DFT results

When Ga2OF4 (P-3c1) is calculated with r²SCAN, the magnetization M is 0.00 μB per atom.

When Cu18Sc17VO36 (P-3m1) is calculated with r2SCANh (remark: the magnetic order is undecided), the magnetization M is 0.03 μB per atom.

We ran r²SCAN on Ti7VO8(SO4)8 (P1) (remark: the magnetic order is undecided) and found that its magnetization M is 0.02 μB per atom.

When RbCuMnTe2 (I-4m2) is calculated with GGA-PBEsol, the magnetization M is 0.99 μB per atom.

We ran r²SCAN on ZrTiMn4 (R3m) and found that its magnetization M is 0.66 μB per atom.

When Pt4BeZn3 (P4/mmm) is calculated with r²SCAN, the magnetization M is 0.00 μB per atom.

When TlScSiSeS3 (P212121) is calculated with r²SCAN, the magnetization M is 0.00 μB per atom.

We ran r²SCAN on CsBi3Ge2As6O24 (P-3) and found that its magnetization M is 0.00 μB per atom.

When LaTi3O7 (P21/m) is calculated with r2SCAN+U, the magnetization M is 0.00 μB per atom.

We ran r²SCAN on V3Tc2Al (Cmmm) (remark: the magnetic order is undecided) and found that its magnetization M is 0.27 μB per atom.

When HoGaO3 (Pnma) is calculated with r²SCAN (remark: 4f moments left out), the magnetization M is 0.00 μB per atom.

We ran r²SCAN on Ag2ZnSiO4 (Pc) and found that its magnetization M is 0.00 μB per atom.

We ran r2SCAN+U+rVV10 on K2WCl4F2 (C2/m) and found that its magnetization M is 0.00 μB per atom.

We ran r2SCAN+U on TlNiPtO4 (Imma) and found that its magnetization M is 0.21 μB per atom.

We ran r2SCAN+U on Mn2VF6 (P42/mnm) and found that its magnetization M is 0.00 μB per atom.

When FeNiSi (P63/mmc) is calculated with r²SCAN, the magnetization M is 0.00 μB per atom.

When Fe4Rh3Pd2 (C2/m) is calculated with r²SCAN, the magnetization M is 1.81 μB per atom.

When CsFe2Bi2 (I4/mmm) is calculated with optB88-vdW, the magnetization M is 0.89 μB per atom.

We ran HSE on MgCu2ZnO4 (C2) (remark: doubtful) and found that its magnetization M is 0.25 μB per atom.

When MnTiVSe4 (Cm) is calculated with r²SCAN, the magnetization M is 0.00 μB per atom.

We ran r2SCAN+U+rVV10 on Sr2Bi2CuO6 (Cccm) and found that its magnetization M is 0.00 μB per atom.

We ran r²SCAN on GdCu (Pm-3m) and found that its magnetization M is 0.00 μB per atom.

When LaEuPo2 (P4/mmm) (+2.25% shear strain between [001] and [100]) is calculated with HSEsol, the magnetization M is 1.76 μB per atom.

We ran HSE on Rb3LuH6 (P21/c) and found that its magnetization M is 0.00 μB per atom.

When C6H20FeN14O8 (P-1) is calculated with r2SCAN+rVV10, the magnetization M is 0.08 μB per atom.

We ran PBEsol+SOC on FeTlAl (I4mm) and found that its magnetization M is 0.40 μB per atom.

When Cs2ScReB2O9 (C2221) is calculated with r²SCAN, the magnetization M is 0.00 μB per atom.

When FeRh3Al2 (P4/mmm) is calculated with optPBE-vdW, the magnetization M is 0.68 μB per atom.

We ran HSE on MnZnF4 (Pnc2) (remark: not the ground state) and found that its magnetization M is 0.83 μB per atom.

When Rb2TcBr4Cl2 (I4/mmm) is calculated with r2SCAN+rVV10, the magnetization M is 0.00 μB per atom.

When Ca4SiO2 (Pnma) is calculated with r²SCAN (remark: the magnetic order is undecided), the magnetization M is 0.10 μB per atom.

When Mn2GeSe4 (I-42m) is calculated with DFT-LDA, the magnetization M is 0.00 μB per atom.